Calculated properties

MgCo2S4 in #227, temperature: 300; Boltzmann equation in the hybrid HSE06; mean lattice thermal conductivity in HSE06 at 300 K 25.9 W/(m K); lattice thermal conductivity in its worst direction at 300 K by the Boltzmann equation in HSE06 25.93 W/(m K); ratio of the best direction's lattice thermal conductivity to the worst's at 300 K by the Boltzmann equation in HSE06 1.00; mean width of the phonons, as a share of their frequency, at 300 K by the Boltzmann equation in HSE06 0.38 %; share of the lattice thermal conductivity that is tunnelling between modes at 300 K by the Boltzmann equation in HSE06 1.87 %
ScFe4Ga8 in #139; r²SCAN; theoretical band gap 0.00 eV